DFT results

Calculations on amorphous Si56Zr23B21 oxynitride with 40% N with r2SCAN+rVV10 (remark: a learned potential made the glass) yield a longitudinal speed of sound of 6.58 km/s and a transverse speed of sound of 3.71 km/s.
With DFT-PBEsol, we obtain for cubic BaNbO3 a formation energy of -2.97 eV/atom.